DFT results

crystal	space group	system	method	remark	result
Ti$_6$Ru$_5$Rh	Immm	-	r²SCAN	metallic, and in good metals electrons carry most of the heat	K/μ 2.04; longitudinal wave speed c$_L$ 6.61 km s⁻¹; shear-wave speed c$_s$ 3.60 km s⁻¹; average sound velocity 4.01 km s⁻¹; Debye temp. 491 K; minimum lattice thermal conductivity κ$_{min}$ 1.3 W m-1 K-1
MnScF$_7$	P2$_1$	-	r²SCAN+U	-	3d-projected electron count per Mn site in the occupied bands 4.5; normalized first moment of the occupied Mn 3d projected density of states about the VBM -3.84 eV; 3d-projected electron count per Sc site in the occupied bands 0.9; normalized first moment of the occupied Sc 3d projected density of states about the VBM -3.23 eV; 2p-projected electron count per F site in the occupied bands 5.5; normalized first moment of the occupied F 2p projected density of states about the VBM -2.30 eV
Sc$_2$MnAuC	P4/mmm	-	r²SCAN	not the ground state; doubtful; without LO-TO splitting	ω$_{max}$(Γ) 644 cm^-1
HfZr$_2$Pt$_2$	P4/mbm	-	r²SCAN	-	energy width ΔE of the hyperbolic window 0.00 eV; average imaginary part of the interband relative permittivity (800–2500 nm) 49
LaRuIrP2	P4/nmm	(100) surface, 8.4 Å film	GGA-PBEsol	-	E$_{vac}$ − E$_F$ 3.91 eV
TlBiVBr6	P-31c	-	r²SCAN+U+rVV10	-	atomic volume 34.1 A^3/atom
RbSrVS$_4$	P2$_1$/m	-	r²SCAN+rVV10	-	K/μ 2.43; longitudinal wave speed c$_L$ 3.24 km s⁻¹; shear-wave speed c$_s$ 1.67 km s⁻¹; average sound velocity 1.87 km s⁻¹; Debye temp. 185 K; minimum lattice thermal conductivity κ$_{min}$ 0.41 W m-1 K-1
PuTl$_3$	Pm$\bar{3}$m	-	PBEsol+SOC	-	magnetization M 0.00 μB/atom
Mn$_5$FeO$_{12}$	C2/m	-	r²SCAN+U+rVV10 shifted to the HSE06 gap	-	n(589 nm, E ⊥ ab) 2.28; refractive index at 589 nm for light polarized along a 2.89; n (E ∥ b, λ = 589 nm) 2.90
InWN$_3$	P2$_1$/m	-	GGA-PBEsol	-	relative permittivity ε$_r$ (electronic contribution, averaged over directions) 8.574; static refractive index n(0) averaged over directions 2.928
Ba$_3$Cr$_2$SbO$_9$	Ama2	-	r²SCAN+U shifted to the HSE06 gap	-	static refractive index n(0) 2.52; high-frequency relative permittivity 6.37; refractive index n (λ = 589 nm) 1.87; long-wavelength refractive-index anisotropy 0.426; double refraction for 589 nm light 0.640; optical absorption edge at 1 μm⁻¹ (direct transitions only) 1.09 eV
CrCl2	Pnnm	-	r²SCAN+D3	D3 may have made this false	calculated band gap E$_g$ 1.36 eV
Zn0.6875Cd0.3125Se/Zn0.8125Mg0.1875Se on Zn0.75Cd0.25Se(001)	-	-	HSE06 + SOC	-	CBO (second layer relative to the first layer) 0.362 eV; VBO (first layer relative to the second layer) 0.148 eV; calculated band gap E$_g$ of the first layer 1.91 eV; calculated band gap E$_g$ of the second layer 2.42 eV
KAgF$_6$	R$\bar{3}$m	at a pressure of 1.5 GPa	GGA-PBEsol	doubtful: two programs disagree under PBEsol	lowest zone-centre optic mode frequency (negative when imaginary) -53.13 cm^-1
DyPS4	I4_1/acd	erbium dopant on a dysprosium site, site 8b at 0 0.25 0.12, in the growth that favours it most	r²SCAN with HSE06 band edges	further charges may be stable	formation energy ΔE$_f$ with the Fermi level at the center of the bandgap 0.08 eV
KBa3IrO6	R-3c	-	HSE	-	calculated smallest direct band-gap energy E$_g$,dir 1.60 eV
MnHgCl$_2$	C2/m	-	r²SCAN	doubtful	CBM effective mass 2.16 m_e
TiCO$_3$	Cmmm	-	r²SCAN+U+rVV10	-	largest atomic magnetic moment 0.45 μ_B; μ_0M_s 0.00 T; spin polarization ratio at the Fermi energy (absolute value) 0.00 %; energetic preference for ferromagnetism over the lowest-lying alternative ordering -34 meV per magnetic atom
YPd$_3$Au$_4$	I4/mmm	-	r²SCAN	-	E$_{form}$ -0.45 eV atom⁻¹
Nb$_2$Se	P4/nmm	sheet, 1-layer	rev-vdW-DF2	-	calculated band gap E$_g$ 0.00 eV
KGeVTe3	P21/m	-	r²SCAN+rVV10	-	magnitude of the V spin magnetic moment with spin-orbit coupling 2.10 μ_B; spin contribution to the total magnetic moment with SOC 2.03 μB per formula unit
ordered Hg$_{0.5}$Zn$_{0.5}$Te	P$\bar{4}$m2	-	r²SCAN+rVV10	-	F$_{vib}$ including zero-point energy at 50 K 17 meV atom⁻¹; F$_{vib}$ including zero-point energy at 100 K 9 meV atom⁻¹; F$_{vib}$ including zero-point energy at 200 K -23 meV atom⁻¹; F$_{vib}$ including zero-point energy at 298 K -67 meV atom⁻¹; F$_{vib}$ including zero-point energy at 600 K -244 meV atom⁻¹; F$_{vib}$ including zero-point energy at 1000 K -540 meV atom⁻¹
In$_{0.375}$Al$_{0.625}$As/In$_{0.9375}$Ga$_{0.0625}$As$_{0.4375}$P$_{0.5625}$ interface grown on InAs$_{0.1875}$P$_{0.8125}$(001)	-	-	HSE06 + SOC	-	CBO (second layer relative to the first layer) -0.585 eV; VBO (first layer relative to the second layer) -0.0356 eV; calculated band gap E$_g$ of the first layer 1.53 eV; calculated band gap E$_g$ of the second layer 0.913 eV
NiRhAs	P4/nmm	-	r²SCAN	-	ε$_2$ at 0.5 eV excluding the intraband (Drude) term 15; ε$_2$ at 0.75 eV excluding the intraband (Drude) term 22; ε$_2$ at 1 eV excluding the intraband (Drude) term 26; ε$_2$ at 1.25 eV excluding the intraband (Drude) term 31; ε$_2$ at 1.5 eV excluding the intraband (Drude) term 27; ε$_2$ at 2 eV excluding the intraband (Drude) term 22